Calculated properties

Ba2CaIn2P4(100) surface in C2/m, no. 12, P termination above In by r2SCAN+rVV10 -> surface energy 0.9 J/m²
TaV2Co5 in I4/mmm, no. 139 by r2SCAN + SOC -> orbital moments (spins along c, V) -0.007 μB, orbital moments (spins along a, V) 0.000 μB
Cu3Al2 in R-3m by r2SCAN meta-GGA -> plasma frequency 7.45 eV, rms Fermi velocity 12.8 ×10⁵ m/s, resistivity times mean free path 11.5 ×10⁻¹⁶ Ω m², lowest plasma frequency 6.93 eV, highest plasma frequency 7.69 eV, resistivity times mean free path along best axis 10.8 ×10⁻¹⁶ Ω m²
Pr2W3O12 in C2/c by HSE06 hybrid DFT (remark: 4f levels left out) -> theoretical band gap 5.3 eV
Ba5Ag6 in Cmmm, no. 65 by r2SCAN meta-GGA -> bulk modulus 24 GPa
Ti2WIn in P4/mmm, no. 123 by r2SCAN meta-GGA -> shear modulus 71.1 GPa, Young's modulus 183 GPa, Poisson ratio 0.29, density 9.41 g/cm³, hydrostatic bulk modulus 144 GPa, universal anisotropy index 0.19
interface between Ag(111) and SrVO3(110) (cubic perovskite type) by r2SCAN+rVV10 -> work of separation 0.75 J/m², work of adhesion (at most twice the metal's surface energy) 0.75 J/m², contact angle 113 degrees, spacing 2.11 Å
Nb8Ni2PdSb4 in I-42m, no. 121 by r2SCAN meta-GGA -> field gradient Vzz (Nb) 6.13 ×10²¹ V/m², field gradient's asymmetry (Nb) 0.69, quadrupole coupling size (Nb) 47.5 MHz, highest NQR line (Nb) 7.60 MHz, field gradient Vzz (Ni) 4.95 ×10²¹ V/m², field gradient's asymmetry (Ni) 0.26
Tl2SrCuCl5 in Cmc2_1, no. 36 by r2SCAN+rVV10 -> field gradient Vzz (Sr) 2.85 ×10²¹ V/m², field gradient's asymmetry (Sr) 0.39, quadrupole coupling size (Sr) 21.0 MHz, highest NQR line (Sr) 3.46 MHz, field gradient Vzz (Cu) 2.37 ×10²¹ V/m², field gradient's asymmetry (Cu) 0.56
Mg3BiSb in P3m1 by r2SCAN+rVV10 and r2SCAN -> mean longitudinal polar phonon 25 meV
BaPdCuSn2 in I-4m2, no. 119 by r2SCAN meta-GGA -> width of hyperbolic range 0.00 eV, mean interband ε2 from 800 to 2500 nm 18
Pt2Cu2ZnGa2 in C2/m by r2SCAN meta-GGA -> states at the Fermi level per eV per atom of its element (Pt 5d) 0.16, states at the Fermi level per eV per atom of its element (Cu 3d) 0.076, states at the Fermi level per eV per atom of its element (Zn 3d) 0.010, states at the Fermi level per eV per atom of its element (Ga 4s) 0.061, states at the Fermi level per eV per atom of its element (Ga 4p) 0.26
AlBN2 in P-4m2, no. 115, sheared by +2.25% between the [100] and [001] axes by HSE06 hybrid DFT -> theoretical band gap 4.4 eV
Ba3In2O5Te in P4/mmm, holes by HSE06 + SOC -> highest power factor over relaxation time (300 K) 13 ×10¹⁰ W/(m K² s), highest power factor over relaxation time (600 K) 27 ×10¹⁰ W/(m K² s), highest power factor over relaxation time (900 K) 39 ×10¹⁰ W/(m K² s)
corundum Al2O3, interstitial Ni (Ni_i) diffusion, charge state +2, unpaired electrons: 2 by HSE06 hybrid DFT (remark: By the program's test, r2SCAN's top is a crossing of two electronic states, and not a smooth saddle; this method missed its lab check) -> migration barrier (in all three dimensions) 3.32 eV
EuLu2F8 in C2/m, no. 12 by r2SCAN shifted to the HSE06 gap -> refractive index at 589 nm (at 28° from c) 1.59, refractive index at 589 nm (at 16° from a) 1.59, refractive index at 589 nm (along b) 1.60
Ba2La(CO3)3F in P2_1/m, no. 11 by r2SCAN meta-GGA -> mean phonon frequency (Ba) 100 cm-1, mean phonon frequency (La) 135 cm-1, mean phonon frequency (C) 1007 cm-1, mean phonon frequency (O) 488 cm-1, mean phonon frequency (F) 217 cm-1
SrIn2SnO6 in R3, no. 146 by r2SCAN meta-GGA (remark: without LO-TO splitting) -> highest zone-center phonon 641 cm⁻¹
Au(001) on Nb2O5(100) (B-type pentoxide structure) by r2SCAN+rVV10 -> spacing 2.39 Å
Ta2NiPd6 in P4_2/mnm, no. 136 by r2SCAN meta-GGA -> mean Bader basin volume (Ta) 12.9 Å³, mean Bader basin volume (Ni) 11.8 Å³, mean Bader basin volume (Pd) 15.9 Å³
C30H32N2O8 in P-1, no. 2 by r2SCAN+rVV10 shifted to the HSE06 gap -> refractive index at long wavelengths 1.80, electronic permittivity 3.25, refractive index at 589 nm 1.90, birefringence at long wavelengths 0.417, birefringence at 589 nm 0.584, Abbe number 7.4
Hf2ZrSnSe2S6 in Cm, no. 8 by HSE06 hybrid DFT (remark: doubtful: it includes the strain energy of another functional's geometry) -> formation energy -1.3 eV per atom
amorphous gallium-antimony-selenium (28 at.% Ga, 12 at.% Sb and 60 at.% Se) by r2SCAN+rVV10 (remark: a learned potential made the glass) -> mean Born charge (Ga) 2.50 e, mean Born charge (Sb) 3.07 e, mean Born charge (Se) -1.79 e
CuAu3Al in C2/m, no. 12 by r2SCAN meta-GGA -> field gradient Vzz (Cu) -1.70 ×10²¹ V/m², field gradient's asymmetry (Cu) 0.19, quadrupole coupling size (Cu) 9.07 MHz, highest NQR line (Cu) 4.56 MHz, field gradient Vzz (Al) 2.12 ×10²¹ V/m², field gradient's asymmetry (Al) 0.31
ZrPdGa2(112) surface in Cmcm, no. 63 by r2SCAN meta-GGA -> surface energy 1.5 J/m²
rock-salt GaN in Fm-3m by GGA-PBEsol -> theoretical band gap 0.5 eV; vs experiment: GaN (2H, P63mc): band gap = 3.39 eV (direct)
YPt2Si2 in P4/nmm, no. 129 by r2SCAN meta-GGA -> unscreened plasma energy of free electrons 5.05 eV, least unscreened plasma energy over polarisations 3.98 eV, lowest plasmon 18.54 eV, plasmonic quality −ε1/ε2 at 633 nm 0.21, sunlight absorbed by an opaque piece 44 %, daylight through a 10 nm film 40 %
HTB-FeF3 in Cmcm, no. 63, temp. 600 K by r2SCAN+U -> frequency below which heat is carried in 100 nm grains (50%) 95 cm-1, frequency below which heat is carried in 100 nm grains (90%) 370 cm-1
ScMg2In in Cmcm, no. 63 by r2SCAN meta-GGA -> mean Bader basin volume (Sc) 14.9 Å³, mean Bader basin volume (Mg) 11.2 Å³, mean Bader basin volume (In) 47.3 Å³
La8Zn2In in C2/m by r2SCAN meta-GGA -> electrons per atom (filled shells, In 5s) 1.2, band centre from the Fermi level (filled shells, In 5s) -5.31 eV, electrons per atom (filled shells, In 5p) 2.1, band centre from the Fermi level (filled shells, In 5p) -1.34 eV
Dy3NiGaS7 in P6_3, no. 173 by r2SCAN meta-GGA -> mean phonon frequency (Dy) 100 cm-1, mean phonon frequency (Ni) 153 cm-1, mean phonon frequency (Ga) 192 cm-1, mean phonon frequency (S) 247 cm-1
CuAsO4 in C2/m, Mo on As's site by r2SCAN+rVV10 with HSE06 band edges -> zero phonon line (hole capture at charge 0) 1.31 eV, relaxation energy (hole capture at charge 0) 0.18 eV, mean phonon energy (hole capture at charge 0) 61 meV, emission peak if radiative (hole capture at charge 0) 1.13 eV, emission width at 300 K (hole capture at charge 0) 0.27 eV